Computed values

| formula | space group | functional | remark | result |
|---|---|---|---|---|
| TbFeO3 | Pnma | PBE+D3 | - | volume of the conventional unit cell (20 atoms) 226.2 Å³ |
| LaYAg2 | Fm-3m | r2SCAN | - | volume of the conventional unit cell 414.9 Å³; number of atoms in the cell 16; volume per atom 25.93 Å³ |
| PtCu3 | Pmm2 | r2SCAN | - | volume of the conventional unit cell (Z = 1) 50.63 Å³ |
| NiCoFe | C2/m, no. 12 | MEAM (force field) | - | volume of the conventional unit cell 135.9 Å³; number of atoms in the cell 12; volume per atom 11.32 Å³ |
| copper(II) fluoride | P4<sub>2</sub>/mnm, no. 136 | PBEsol | - | volume of the conventional unit cell (Z = 2) 67.15 Å³; volume per atom 11.19 Å³ |
| AlPd<sub>2</sub>LaMg | I-4m2, no. 119 | MACE-MPA-0 (machine-learned potential) | - | volume of the conventional unit cell 208.5 Å³; number of formula units Z 2 |
| GaMn | Pm-3m, no. 221 | PBEsol | - | volume of the conventional unit cell (Z = 1) 24.66 Å³; volume per atom 12.33 Å³ |
| IrSrGe<sub>3</sub> | Fmm2, no. 42 | r2SCAN | - | volume of the conventional unit cell (Z = 4) 405.0 Å³ |
| Zn<sub>2</sub>CuAu | Pmmn, no. 59 | AM05 | - | volume of the conventional unit cell (8 atoms) 108.5 Å³; volume per atom 13.57 Å³ |
| NbW2B3 | Cmcm | r²SCAN+D4 | - | volume of the conventional unit cell (24 atoms) 253.7 Å³ |
| chalcopyrite CdGeAs2 | I-42d | r2SCAN | - | volume of the conventional unit cell (Z = 4) 404.3 Å³ |
| Sn<sub>3</sub>HfS<sub>8</sub> | Cm, no. 8 | rev-vdW-DF2 | - | volume of the conventional unit cell (24 atoms) 549.3 Å³ |
| Zn<sub>7</sub>CdCu<sub>16</sub>Si<sub>7</sub>PoTe<sub>32</sub> | P-42m, no. 111 | HSEsol | - | volume of the conventional unit cell (64 atoms) 1701 Å³ |
| tetragonal rutile tin dioxide | - | CHGNet 0.3.0 (machine-learned potential) | - | volume of the conventional unit cell 75.56 Å³; number of atoms in the cell 6 |
| Ge<sub>2</sub>SSe | I4<sub>1</sub>/amd, no. 141 | optB88-vdW | - | volume of the conventional unit cell 357.2 Å³; number of atoms in the cell 16; volume per atom 22.33 Å³ |
| VTiN | P2<sub>1</sub>/c, no. 14 | r2SCAN | - | volume of the conventional unit cell 134.7 Å³; number of atoms in the cell 12 |
| cubic perovskite calcium ferrate(IV) | - | HSE06 | - | volume of the conventional unit cell 53.46 Å³; number of atoms in the cell 5 |
| BiSrBaAsO<sub>6</sub> | R3, no. 146 | HSE06 | - | volume of the conventional unit cell (hexagonal axes) 419.7 Å³; number of atoms in the cell 30 |
| Heusler MnNi<sub>2</sub>Ge | Fm-3m, no. 225 | MACE-MPA-0 (machine-learned potential) | - | volume of the conventional unit cell (Z = 4) 197.2 Å³; volume per atom 12.32 Å³ |
| Zn<sub>2</sub>BaGeAs | I4mm, no. 107 | LDA | - | volume of the conventional unit cell 208.9 Å³; number of atoms in the cell 10; volume per atom 20.89 Å³ |
| In<sub>15</sub>ScCa<sub>8</sub>O<sub>32</sub> | R-3m, no. 166 | r²SCANh | - | volume of the conventional unit cell (hexagonal axes, Z = 3) 2369 Å³ |
| HfSr<sub>2</sub>GeO<sub>6</sub> | Fm-3m, no. 225 | MACE-MPA-0 (machine-learned potential) | - | volume of the conventional unit cell (40 atoms) 504.4 Å³; volume per atom 12.61 Å³ |
| Fe<sub>17</sub>Gd<sub>2</sub>B<sub>3</sub> | R-3m, no. 166 | PBE+U | - | volume of the conventional unit cell (hexagonal axes) 827.6 Å³; number of atoms in the cell 66 |
| WAl | P4/nmm | r2SCAN | - | volume of the conventional unit cell (Z = 2) 61.42 Å³ |
| Sr<sub>3</sub>NF<sub>3</sub> | Pm-3m, no. 221 | vdW-DF3-opt2 | - | volume of the conventional unit cell 135.4 Å³; number of formula units Z 1; volume per atom 19.34 Å³ |
| chromium monoboride | Pnma, no. 62 | r2SCAN | - | volume of the conventional unit cell 67.44 Å³; number of atoms in the cell 8; volume per atom 8.430 Å³ |
| C20H16Br2 | P-1 | r²SCAN+rVV10 | - | volume of the conventional unit cell 386.1 Å³; number of atoms in the cell 38 |
| ScBaO<sub>2</sub>F | P4/mmm, no. 123 | PBEsol | - | volume of the conventional unit cell 70.77 Å³; number of atoms in the cell 5; volume per atom 14.15 Å³ |
| AuNb<sub>3</sub>Ta<sub>2</sub> | Cmmm, no. 65 | HSE06 | - | volume of the conventional unit cell (Z = 2) 212.3 Å³; volume per atom 17.69 Å³ |
| β-lithium aluminide | - | MS2 | - | volume of the conventional unit cell (16 atoms) 253.2 Å³ |
| GaInN<sub>2</sub> | Cm, no. 8 | MACE-MPA-0 (machine-learned potential) | - | volume of the conventional unit cell 220.2 Å³; number of formula units Z 4 |
| AlCu<sub>5</sub>Mn | P4/mmm, no. 123 | PBEsol | not the ground state | volume of the conventional unit cell 92.07 Å³; number of formula units Z 1; volume per atom 13.15 Å³ |